[DFT-r2SCAN] NaTlTiF6 in P312: Vzz at the Ti nucleus = 0.37 ×10²¹ V/m², electric field gradient asymmetry η at the titanium nucleus = 0.00, magnitude of e²qQ/h at the Ti site = 2.19 MHz, highest nuclear quadrupole resonance frequency of titanium = 0.468 MHz, Vzz at the F nucleus = 4.76 ×10²¹ V/m², electric field gradient asymmetry η at the fluorine nucleus = 0.15
[DFT-r2SCAN] Sc2ZnAl9 in P4/mmm: volume = 16.8 Å³ per atom
[MS1] Hf2ScN in P63/mmc: ΔHf = -0.87 eV/atom
[r2SCAN+rVV10] wurtzite CdTe in P63mc: stiffness matrix element C11 = 60.5 GPa, stiffness matrix element C12 = 35.9 GPa, stiffness matrix element C13 = 29.1 GPa, stiffness matrix element C33 = 71.7 GPa, stiffness matrix element C44 = 11.0 GPa